Within r2SCAN+U, UNiCa2O6 (R3, No. 146) is found to have a cell volume (hexagonal axes) of 389.1 Å³, a number of formula units Z of 3 and a volume per atom of 12.97 Å³.